B2 CoFe [Pm-3m] by r²SCAN → unit cell volume 23.00 Å³, number of atoms in the cell 2
GeIn4SnTe8 [P2/m] by rev-vdW-DF2 → unit cell volume (14 atoms) 432.4 Å³, volume per atom 30.88 Å³
Fe2Pd9Au intermetallic [P4/mmm] by r²SCAN → unit cell volume (12 atoms) 177.2 Å³
platinum palladium silicide (PtPdSi4) [R-3m] by PBE → unit cell volume (hexagonal axes) 281.2 Å³, number of formula units Z 3
SmYS2Br2 [Pmm2] by r²SCAN+rVV10 → unit cell volume 178.5 Å³, number of formula units Z 1, volume per atom 29.75 Å³
In4Sb3P [P-43m] by r²SCAN → unit cell volume 261.0 Å³, number of formula units Z 1
magnesium mercury telluride (MgHgTe2) [P-4m2] by WC → unit cell volume 137.4 Å³, number of formula units Z 1, volume per atom 34.35 Å³
Dy2MgN6Ta2W [Cmcm] by r²SCAN → unit cell volume 543.4 Å³, number of formula units Z 4
B2InO6Sr [R-3] by MACE-MPA-0 (machine-learned potential) → unit cell volume (hexagonal axes, Z = 3) 391.5 Å³
tungsten molybdenum nitride (W5MoN6) [P-62m] by PET-OMat-S (machine-learned potential) → unit cell volume 123.9 Å³, number of formula units Z 1, volume per atom 10.33 Å³
C2Si3Sn [P321] by r²SCAN → unit cell volume 175.8 Å³, number of formula units Z 2, volume per atom 14.65 Å³
AlBGa2N4 [R3m] by PBEsol → unit cell volume (hexagonal axes, 24 atoms) 234.6 Å³